DFT results

- InRhO3 perovskite: r2SCAN magnetic moment per formula unit 0.00 μB
- orthorhombic Ac2CuSbTe5 (Pnma, no. 62): r2SCAN magnetic moment per formula unit 0.00 μB
- orthorhombic MnFePt2 (Pmmm, no. 47): PBE magnetic moment per formula unit 0.00 μB
- Sm2O3 (C2/m): r2SCANh (remark: 4f moments left out) magnetic moment per formula unit 0.00 μB
- orthorhombic strontium gallium sulfide (Fddd, no. 70): r2SCANh magnetic moment per formula unit 0.00 μB
- tetragonal strontium gallium tantalate (I4/m, no. 87): HSE06 magnetic moment per formula unit 0.00 μB
- NiSeS (P3m1): r2SCAN+rVV10 magnetic moment per formula unit 0.00 μB
- BaMnSiTe4 (I-4): r2SCAN+rVV10 magnetic moment per formula unit 0.00 μB
- Ga(NH3)H3 (Pmn21): r2SCAN magnetic moment per formula unit 0.00 μB
- tetragonal RbRhAs (P4/nmm, no. 129): vdW-DF3-opt2 magnetic moment per formula unit 0.00 μB
- Ga3AlO3 (P-1): r2SCAN magnetic moment per formula unit 0.00 μB
- monoclinic BiCuO2 (P21/m, no. 11): r2SCAN magnetic moment per formula unit 0.00 μB
- MnZnS2 (Cm): mBJ magnetic moment per formula unit 0.00 μB
- Be2GaSi2N5 (P21): r2SCAN magnetic moment per formula unit 0.00 μB
- hexagonal ScZrN2 (P63/mmc, no. 194): r2SCAN magnetic moment per formula unit 0.00 μB
- triclinic La7Ag8ScO16 (P-1, no. 2): r2SCANh magnetic moment per formula unit 0.00 μB
- SrAu9Zn2 (I41/amd): r2SCAN magnetic moment per formula unit 0.00 μB
- hexagonal Pd2Ge (P-62m): vdW-DF3-opt2 magnetic moment per formula unit 0.00 μB
- rhombohedral NaOsF6 (R-3m, no. 166): HSE06 (remark: another spin order may be lower) magnetic moment per formula unit 3.00 μB
- tetragonal TcTe2O6 (P-421m, no. 113): r2SCAN magnetic moment per formula unit 0.00 μB
- monoclinic SnFe2I6 (C2/m, no. 12): BEEF-vdW (remark: another spin order may be lower) magnetic moment per formula unit 8.00 μB
- tetragonal Tb2Ni2Sn (P4/mbm, no. 127): PBEsol (remark: other calculations of this phase find no net moment) magnetic moment per formula unit 12.08 μB
- orthorhombic RbV2F6 (Imma, no. 74): r2SCAN magnetic moment per formula unit 5.00 μB
- Ag5FeSi2O8 (C2): r2SCAN (remark: another spin order may be lower) magnetic moment per formula unit 4.99 μB
- orthorhombic Rh4GeB (Pnma, no. 62): r2SCAN magnetic moment per formula unit 0.00 μB
- (NO2)W2F13 (P-1): r2SCAN+rVV10 magnetic moment per formula unit 0.00 μB
- hexagonal SnVTe4 (P-6m2, no. 187): optB86b-vdW (remark: another spin order may be lower) magnetic moment per formula unit 0.92 μB
- monoclinic Na3Bi(BO3)2 (P21/c, no. 14): r2SCAN magnetic moment per formula unit 0.00 μB
- tetragonal LiCa2N8 (P4/mmm, no. 123): r2SCAN magnetic moment per formula unit 0.00 μB
- trigonal Mg2MnF6 (P-31m, no. 162): r2SCAN+U (remark: the magnetic order is undecided) magnetic moment per formula unit 0.00 μB
- MoSeO5 (Cm): r2SCAN+U magnetic moment per formula unit 0.00 μB
- FeAlO3 (C2/m): r2SCAN+U magnetic moment per formula unit 0.00 μB